First-principles data

Pd (space group Fm-3m), +2.4% uniaxial strain along [001], other dimensions held by DFT (PBEsol) → density of states within about 0.2 eV of the Fermi energy 2.178 states/eV per atom, average band velocity magnitude at E_F 2.920 10⁵ m/s, directionally averaged bare plasma frequency 7.286 eV, intraband plasma energy for polarisation parallel to the basal plane 7.276 eV, Drude plasma frequency for light polarized along c 7.305 eV, direction-averaged ρλ 4.142 10⁻¹⁶ Ω m²; vs experiment: unstrained Pd (Fm-3m): plasma energy 5.5 eV, plasma energy 6.5 eV (crystalline, Drude range up to 0.16 eV, damping 0.16 eV, optical), plasma energy 5.67 eV (from infrared Drude fit, optical)
rhombohedral MgGeN₂ (space group R3m, No. 160), (0001) plane strained biaxially by -1.5% by DFT (PBEsol) → elastic stiffness constant C44 48.11 GPa, energy relative to the unstrained structure 6.046 meV/atom, average in-plane stress (σ_xx + σ_yy)/2 (tensile > 0) -5.291 GPa, ν_H 0.299, polycrystalline longitudinal sound velocity 7.466 km/s, aggregate shear-wave velocity V_S 3.995 km/s